First-principles data

crystal  symmetry  case  method  remark  result
LaAg3Si  Cm  on the lattice of LaAg3Ga  BEEF-vdW  -  density of states within about 0.2 eV of the Fermi energy 0.466 states/eV per atom
YNi2Rh3  P6/mmm  -  r2SCAN meta-GGA  -  d_NN(Ni–Rh) 2.49 Å; d_NN(Y–Ni) 2.98 Å
C16H10AuN6NaS6  P21/c  -  r²SCAN+rVV10  -  C46 -0.9 GPa
Y2Ag2US6  C2/m  -  r2SCAN meta-GGA  -  effective mass of electrons along the crystallographic b axis 1.9 mₑ; electron effective mass along [100] 2.6 mₑ; m_e* (⊥ ab) 22 mₑ
Li3TaSeS3  R3m  -  HSE06 hybrid DFT  -  calculated band gap 3.96 eV
YZr2N2  Immm  neutral V(N) defect, under nitrogen-rich conditions  r2SCAN meta-GGA  -  formation energy 4.42 eV
Y3Co4Ga4  I-43m  -  r2SCAN meta-GGA  metallic, and in good metals electrons carry most of the heat  B/G ratio 2.39; longitudinal elastic wave velocity (v_l) 4.60 km s⁻¹; transverse acoustic velocity 2.38 km s⁻¹; average acoustic velocity 2.66 km s⁻¹; Debye temperature T_D 306 K; lower limit of lattice thermal conductivity 0.77 W/(m K)
AgNiSe2  P63/mmc  -  HSE06 hybrid DFT  -  magnitude of the largest Ni magnetic moment within atomic spheres 1.15 Bohr magnetons